DFT results

compound  space group  functional  result
Zr2AsTe  P63/mmc  r²SCAN  average Bader charge of Zr 1.52 e; average Bader charge of As -1.84 e; average Bader charge of Te -1.21 e
ScAg8In2  C2/m, monoclinic  r²SCAN  average Bader charge of Sc 1.61 e; average Bader charge of Ag -0.29 e; average Bader charge of In 0.35 e
Th2Rh6B  Fm-3m, cubic  r²SCAN  average Bader charge of Th 1.76 e; average Bader charge of Rh -0.60 e; average Bader charge of B 0.06 e
La4Rh3Ga  Pmm2, orthorhombic  r²SCAN  average Bader charge of La 1.27 e; average Bader charge of Rh -1.42 e; average Bader charge of Ga -0.83 e